Calculated properties

| compound | symmetry | theory | result |
|---|---|---|---|
| Fe3Co5 | Im-3m | DFT (r2SCAN) | energy above the ground-state hull 12 meV per atom; cohesion energy 4.86 eV atom⁻¹; Fermi-level density of states 0.58 per eV per atom; γ_band 10.96 mJ/(mol K²); calculated density 8.49 g cm⁻³ |
| Ti6Bi2N | P-3m1 | DFT (r2SCAN) | energy above the ground-state hull 64 meV per atom; cohesion energy 4.75 eV atom⁻¹; Fermi-level density of states 0.88 per eV per atom; γ_band 18.63 mJ/(mol K²); calculated density 7.91 g cm⁻³; ΔHf (incl. SOC) -0.559 eV atom⁻¹ |
| Sr2Pt4Zn3Ga | P-4m2 | DFT (r2SCAN) | energy above the ground-state hull 11 meV per atom; cohesion energy 4.16 eV atom⁻¹; Fermi-level density of states 0.38 per eV per atom; γ_band 8.9 mJ/(mol K²); calculated density 10.42 g cm⁻³; ΔHf (incl. SOC) -0.768 eV atom⁻¹ |
| K2Sc2Bi2O | I4/mmm | r²SCAN+rVV10 | energy above the ground-state hull 27 meV per atom; cohesion energy 4.04 eV atom⁻¹; Fermi-level density of states 0.03 per eV per atom; γ_band 0.42 mJ/(mol K²); calculated density 5.38 g cm⁻³; ΔHf (incl. SOC) -1.433 eV atom⁻¹ |
| NaSi17 type-II silicon clathrate | - | DFT (r2SCAN) | energy above the ground-state hull 63 meV per atom; cohesion energy 4.41 eV atom⁻¹; Fermi-level density of states 0.13 per eV per atom; γ_band 5.8 mJ/(mol K²); calculated density 2.11 g cm⁻³ |
| Pd14AuAl | Amm2 | DFT (r2SCAN) | energy above the ground-state hull 37 meV per atom; cohesion energy 4.18 eV atom⁻¹; Fermi-level density of states 1.15 per eV per atom; γ_band 43.5 mJ/(mol K²); calculated density 11.85 g cm⁻³; ΔHf (incl. SOC) -0.153 eV atom⁻¹ |
| Mo2CoPt8 | C2/m | DFT (r2SCAN) | energy above the ground-state hull 56 meV per atom; cohesion energy 5.80 eV atom⁻¹; Fermi-level density of states 0.84 per eV per atom; γ_band 21.9 mJ/(mol K²); calculated density 18.25 g cm⁻³; ΔHf (incl. SOC) -0.205 eV atom⁻¹ |
| PdCo3Si4 | R3 | DFT (r2SCAN) | lowest optical phonon frequency at Γ (imaginary shown as negative) 141.5 cm-1; direction-averaged CLTE at room temperature 10.10 ×10⁻⁶ K⁻¹; Grüneisen parameter at room temperature 2.113; Cp (300 K) 179.52 J/(mol K); entropy at 298.15 K 187.68 J/(mol K) |